Formula	Symmetry	Functional	Result
cubic CoCu	Pm-3m	DFT (PBEsol)	volume of the conventional unit cell (Z = 1) 21.73 Å³
cubic Sn3As2	Pn-3m	DFT (PBE)	volume of the conventional unit cell 322.2 Å³; number of formula units Z 2
Lu2CuPS2	C2	DFT (r2SCAN)	volume of the conventional unit cell 1462 Å³; number of atoms in the cell 72
monoclinic RbKTl2S2	Pm	DFT (LDA)	volume of the conventional unit cell 181.0 Å³; number of formula units Z 1; volume per atom 30.17 Å³
CdZn3SeTe3	Cm	DFT (r2SCAN)	volume of the conventional unit cell (16 atoms) 458.0 Å³
cubic Ag3AuCl4	P-43m	PET-OMat-S (machine-learned potential)	volume of the conventional unit cell 220.7 Å³; number of formula units Z 1
rhombohedral Hf3Ta3Sn2	R32	DFT (PBEsol)	volume of the conventional unit cell (hexagonal axes) 470.3 Å³; number of formula units Z 3
cubic Cs2NaScH6	Fm-3m	DFT (LDA)	volume of the conventional unit cell 660.0 Å³; number of atoms in the cell 40